Calculated properties

Within r2SCAN, Fe₂La₂O₃S₂ (I4/mmm) is found to have a field gradient Vzz (La) of 7.18 ×10²¹ V/m², a field gradient's asymmetry (La) of 0.00, a quadrupole coupling size (La) of 35.7 MHz, a highest NQR line (La) of 7.66 MHz, a field gradient Vzz (Fe) of 8.59 ×10²¹ V/m² and a field gradient's asymmetry (Fe) of 0.10.
4H-Ge was studied in r2SCAN, where its energy above hull equals 8 meV/atom, its cohesive energy equals 3.87 eV/atom and its density equals 5.29 g/cm³. As measured, Ge (Fd-3m) has a cohesive energy of 377 kJ/mol (heat of atomization). As measured, Ge (diamond, Fd-3m) has a density of 5.35 g/cm³ (293 K).
Within r2SCAN, NbO₅Sb (C2/c) is found to have a highest polar longitudinal frequency of 981 cm-1.
Within r2SCAN, CaPtAu intermetallic (Imma) is found to have a formation energy of -0.84 eV/atom.